YRuIr2B (P4/mmm, no. 123); DFT-r2SCAN; CIE L*: 75; CIELAB a*: -3; b*: -4; C* value in CIELAB color space: 5
SrNi2P2 (P4/nmm); DFT-r2SCAN; CIE L*: 71; CIELAB a*: 5; b*: 14; C* value in CIELAB color space: 15
Sb2AsTe (R-3m, no. 166); r2SCAN+rVV10; CIE L*: 96; CIELAB a*: 0.00; b*: 0.00; C* value in CIELAB color space: 0.00
Ba2Pt (P-3m1, no. 164); r2SCAN+rVV10; CIE L*: 67; CIELAB a*: 1; b*: 19; C* value in CIELAB color space: 20
HfTiNi4 (F-43m); DFT-r2SCAN; CIE L*: 85; CIELAB a*: 0.00; b*: 10; C* value in CIELAB color space: 10
LaMnC (P4/nmm, no. 129); r2SCAN+rVV10; CIE L*: 75; CIELAB a*: 4; b*: 5; C* value in CIELAB color space: 7
SrMg2PtGe (I4mm); DFT-r2SCAN; CIE L*: 78; CIELAB a*: -1; b*: -2; C* value in CIELAB color space: 2
La2YScP4 (P2/m, no. 10); DFT-r2SCAN; CIE L*: 65; CIELAB a*: 0.00; b*: -1; C* value in CIELAB color space: 1
Mg5Au4Zn2 (C2/m, no. 12); DFT-r2SCAN; CIE L*: 87; CIELAB a*: 0.00; b*: -2; C* value in CIELAB color space: 2
CaZrSb (P4/nmm, no. 129); r2SCAN+rVV10; CIE L*: 66; CIELAB a*: -3; b*: -5; C* value in CIELAB color space: 5
Y3C2 (R-3c, no. 167); DFT-r2SCAN; CIE L*: 68; CIELAB a*: -1; b*: 6; C* value in CIELAB color space: 6
Yb2PtGe6 (Amm2, no. 38); DFT-r2SCAN; CIE L*: 80; CIELAB a*: 1; b*: 5; C* value in CIELAB color space: 5
NaSbPo2 (C2/c, no. 15); r2SCAN+rVV10; CIE L*: 80; CIELAB a*: -1; b*: 1; C* value in CIELAB color space: 1
ZrZnIn2 (P4/mmm, no. 123); DFT-r2SCAN; CIE L*: 80; CIELAB a*: 0.00; b*: -3; C* value in CIELAB color space: 3
BaNiPdSb2 (I-4m2, no. 119); DFT-r2SCAN; CIE L*: 72; CIELAB a*: 4; b*: 8; C* value in CIELAB color space: 9
LaCuSn2 (Cmcm); DFT-r2SCAN; CIE L*: 78; CIELAB a*: 0.00; b*: 3; C* value in CIELAB color space: 3